Computed values

r2SCAN meta-GGA predicts that AlCu2GaPd2Ti2 (P-4m2) has an absolute value of the nuclear quadrupole coupling constant of copper of 1.33 MHz, a highest zero-field quadrupole resonance frequency of the Cu nuclei of 0.691 MHz, an electric field gradient Vzz at Ga of 0.38 ×10²¹ V/m², an asymmetry parameter of the electric field gradient at Ga of 0.00, an absolute value of the nuclear quadrupole coupling constant of gallium of 1.56 MHz and a highest zero-field quadrupole resonance frequency of the Ga nuclei of 0.779 MHz.
r2SCAN meta-GGA gives Sr2LaWN4 (Pmn21) an absolute value of the nuclear quadrupole coupling constant of lanthanum of 47.5 MHz, a highest zero-field quadrupole resonance frequency of the La nuclei of 9.98 MHz, an electric field gradient Vzz at W of 18.4 ×10²¹ V/m² and an asymmetry parameter of the electric field gradient at W of 0.24.
r²SCAN+U predicts that GeLi4O10SiV2 (P-4m2) has an absolute value of the nuclear quadrupole coupling constant of germanium of 1.98 MHz, a highest zero-field quadrupole resonance frequency of the Ge nuclei of 0.331 MHz, an electric field gradient Vzz at V of 11.2 ×10²¹ V/m², an asymmetry parameter of the electric field gradient at V of 0.18, an absolute value of the nuclear quadrupole coupling constant of vanadium of 14.1 MHz and a highest zero-field quadrupole resonance frequency of the V nuclei of 3.01 MHz.
r2SCAN meta-GGA predicts that Ba2ScMg3Sn4 (P-4m2) has an absolute value of the nuclear quadrupole coupling constant of scandium of 3.17 MHz and a highest zero-field quadrupole resonance frequency of the Sc nuclei of 0.680 MHz.
r2SCAN meta-GGA gives LaCu4Ga (Cmmm) an absolute value of the nuclear quadrupole coupling constant of gallium of 7.58 MHz and a highest zero-field quadrupole resonance frequency of the Ga nuclei of 4.08 MHz.
r2SCAN meta-GGA predicts that AlB4Nb (P6/mmm) has an absolute value of the nuclear quadrupole coupling constant of aluminum of 2.96 MHz, a highest zero-field quadrupole resonance frequency of the Al nuclei of 0.887 MHz, an electric field gradient Vzz at B of 0.66 ×10²¹ V/m², an asymmetry parameter of the electric field gradient at B of 0.00, an absolute value of the nuclear quadrupole coupling constant of boron of 0.646 MHz and a highest zero-field quadrupole resonance frequency of the B nuclei of 0.323 MHz.
r2SCAN meta-GGA gives CsGdO8S2 (P-3) an absolute value of the nuclear quadrupole coupling constant of gadolinium of 130 MHz, a highest zero-field quadrupole resonance frequency of the Gd nuclei of 65.0 MHz, an electric field gradient Vzz at S of -3.00 ×10²¹ V/m², an asymmetry parameter of the electric field gradient at S of 0.00, an absolute value of the nuclear quadrupole coupling constant of sulfur of 5.04 MHz and a highest zero-field quadrupole resonance frequency of the S nuclei of 2.52 MHz.
r²SCAN+U gives Br6Ce2Cs (P-31m) an absolute value of the nuclear quadrupole coupling constant of bromine of 42.9 MHz and a highest zero-field quadrupole resonance frequency of the Br nuclei of 21.6 MHz.
r2SCAN meta-GGA predicts that Cu2ScSn2 (I4/mmm) has an absolute value of the nuclear quadrupole coupling constant of copper of 1.28 MHz, a highest zero-field quadrupole resonance frequency of the Cu nuclei of 0.642 MHz, an electric field gradient Vzz at Sn of 7.25 ×10²¹ V/m² and an asymmetry parameter of the electric field gradient at Sn of 0.00.
r2SCAN meta-GGA gives BCrV (Pnma) an absolute value of the nuclear quadrupole coupling constant of chromium of 8.60 MHz, a highest zero-field quadrupole resonance frequency of the Cr nuclei of 4.62 MHz, an electric field gradient Vzz at B of -0.43 ×10²¹ V/m², an asymmetry parameter of the electric field gradient at B of 0.02, an absolute value of the nuclear quadrupole coupling constant of boron of 0.421 MHz and a highest zero-field quadrupole resonance frequency of the B nuclei of 0.210 MHz.
r2SCAN meta-GGA predicts that CuMnPt2 (I4/mmm) has an absolute value of the nuclear quadrupole coupling constant of copper of 10.7 MHz and a highest zero-field quadrupole resonance frequency of the Cu nuclei of 5.38 MHz.
r2SCAN meta-GGA predicts that Na2TiSi4O11·2H2O (P2_1/c) has an absolute value of the nuclear quadrupole coupling constant of titanium of 21.3 MHz and a highest zero-field quadrupole resonance frequency of the Ti nuclei of 4.08 MHz.
r2SCAN meta-GGA gives KNa2Tl3F6 (C2/m) an absolute value of the nuclear quadrupole coupling constant of sodium of 2.16 MHz and a highest zero-field quadrupole resonance frequency of the Na nuclei of 1.21 MHz.
r2SCAN meta-GGA predicts that Ge2Ir3La (P6/mmm) has an absolute value of the nuclear quadrupole coupling constant of germanium of 34.0 MHz and a highest zero-field quadrupole resonance frequency of the Ge nuclei of 5.67 MHz.
r2SCAN meta-GGA gives AsBiPd2 (R-3m) an absolute value of the nuclear quadrupole coupling constant of arsenic of 77.9 MHz and a highest zero-field quadrupole resonance frequency of the As nuclei of 38.9 MHz.
r2SCAN meta-GGA predicts that Co2Ga3IrZr3 (P-62m) has an absolute value of the nuclear quadrupole coupling constant of cobalt of 92.0 MHz, a highest zero-field quadrupole resonance frequency of the Co nuclei of 19.7 MHz, an electric field gradient Vzz at Ga of 3.82 ×10²¹ V/m², an asymmetry parameter of the electric field gradient at Ga of 0.03, an absolute value of the nuclear quadrupole coupling constant of gallium of 15.8 MHz and a highest zero-field quadrupole resonance frequency of the Ga nuclei of 7.90 MHz.
r2SCAN meta-GGA gives BaGaInPd2 (P4/nmm) an absolute value of the nuclear quadrupole coupling constant of indium of 43.7 MHz, a highest zero-field quadrupole resonance frequency of the In nuclei of 7.28 MHz, an electric field gradient Vzz at Ga of -2.90 ×10²¹ V/m², an asymmetry parameter of the electric field gradient at Ga of 0.00, an absolute value of the nuclear quadrupole coupling constant of gallium of 12.0 MHz and a highest zero-field quadrupole resonance frequency of the Ga nuclei of 6.00 MHz.
r2SCAN meta-GGA gives MgPdSi2 (P2_1/m) an absolute value of the nuclear quadrupole coupling constant of palladium of 148 MHz and a highest zero-field quadrupole resonance frequency of the Pd nuclei of 44.4 MHz.
r2SCAN meta-GGA gives Zr2NiAl (P21/m) an absolute value of the nuclear quadrupole coupling constant of aluminum of 7.32 MHz and a highest zero-field quadrupole resonance frequency of the Al nuclei of 2.16 MHz.
r2SCAN meta-GGA gives Sc2BiSe (R-3m) an absolute value of the nuclear quadrupole coupling constant of bismuth of 40.1 MHz, a highest zero-field quadrupole resonance frequency of the Bi nuclei of 6.68 MHz, an electric field gradient Vzz at Se of -3.26 ×10²¹ V/m² and an asymmetry parameter of the electric field gradient at Se of 0.00.
r²SCAN+U gives NaSr3FeO6 (R-3c) an absolute value of the nuclear quadrupole coupling constant of strontium of 64.3 MHz, a highest zero-field quadrupole resonance frequency of the Sr nuclei of 10.6 MHz, an electric field gradient Vzz at Fe of -0.051 ×10²¹ V/m², an asymmetry parameter of the electric field gradient at Fe of 0.00, an electric field gradient Vzz at O of 11.0 ×10²¹ V/m² and an asymmetry parameter of the electric field gradient at O of 0.10.
r2SCAN meta-GGA gives BaHf2O6Sr (I-42m) an absolute value of the nuclear quadrupole coupling constant of strontium of 30.3 MHz, a highest zero-field quadrupole resonance frequency of the Sr nuclei of 5.04 MHz, an electric field gradient Vzz at Hf of 0.022 ×10²¹ V/m², an asymmetry parameter of the electric field gradient at Hf of 0.00, an absolute value of the nuclear quadrupole coupling constant of hafnium of 1.78 MHz and a highest zero-field quadrupole resonance frequency of the Hf nuclei of 0.382 MHz.
r2SCAN meta-GGA predicts that CsO8PtS2 (P-1) has an absolute value of the nuclear quadrupole coupling constant of sulfur of 8.51 MHz and a highest zero-field quadrupole resonance frequency of the S nuclei of 4.82 MHz.
r²SCAN+rVV10 predicts that Cs2I6NaTl3 (C2/m) has an absolute value of the nuclear quadrupole coupling constant of sodium of 0.672 MHz and a highest zero-field quadrupole resonance frequency of the Na nuclei of 0.367 MHz.